{"formula": "cubic MnCoSb", "sg": "P-43m", "xc": "r2SCAN", "net magnetic moment [μB/formula unit]": 4.9}